Simulation summary

Cu (110)/single-layer GaSe by r2SCAN+rVV10 with HSE06 band edges (remark: this method failed a lab check: a barrier's change between two contacts, against spectra) -> n-type SBH 0.663 eV, p-type SBH 2.325 eV
amorphous Y0.9Nb0.1O0.97N0.42 on GaN by r2SCAN with hybrid band edges (remark: a learned potential made the glass; this method failed a lab check: barrier for electrons) -> electron barrier from GaN into Y0.9Nb0.1O0.97N0.42 1.059 eV
SiGe (110) with a VPt3 overlayer by r2SCAN with HSE06 band edges (remark: this method failed its lab check) -> n-type SBH 0.89 eV, p-type SBH 0.15 eV
trirutile MgTa2O6 (101) covered by tetragonal MoO2 (100) by r2SCAN+rVV10 with HSE06 band edges (remark: this method failed a lab check: a barrier's change between two metals on one substrate) -> n-type SBH 1.67 eV, p-type SBH 2.77 eV
rocksaline MgMoN2 (0001) covered by hexagonal Ti (0001) by r2SCAN+rVV10 with HSE06 band edges (remark: this method failed a lab check: a barrier's change between two metals on one substrate) -> n-type SBH 1.51 eV, p-type SBH -0.229 eV
BaSi on SiGe(110) by r2SCAN with HSE06 band edges -> n-type SBH 0.685 eV, p-type SBH 0.349 eV
AlSb (001) with a HfIr3 overlayer by r2SCAN with HSE06 band edges (remark: this method failed its lab check) -> n-type SBH 1.12 eV, p-type SBH 0.45 eV
tetragonal AgGaSe2 (101) covered by fcc Pt (110), coincidence cell 3 by r2SCAN+rVV10 with HSE06 band edges (remark: this method failed a lab check: a barrier's change between two metals on one substrate) -> n-type SBH 0.567 eV, p-type SBH 0.822 eV
Td-WTe2/single-layer GeSe by r2SCAN+rVV10 with HSE06 band edges (remark: this method failed a lab check: a barrier's change between two contacts, against spectra) -> n-type SBH 1.426 eV, p-type SBH 0.444 eV
Si (100) with an Au2Pb overlayer by r2SCAN with HSE06 band edges (remark: this method failed its lab check) -> n-type SBH 0.62 eV, p-type SBH 0.50 eV
amorphous Ti0.8Zr0.2O2 on Ge by r2SCAN with hybrid band edges (remark: a learned potential made the glass; this method failed its lab check) -> electron barrier from Ge into Ti0.8Zr0.2O2 1.219 eV, hole barrier from Ge into Ti0.8Zr0.2O2 2.943 eV
Ta (110) on orthorhombic perovskite-structured LaScO3 (100) by r2SCAN+rVV10 with HSE06 band edges -> n-type SBH 1.46 eV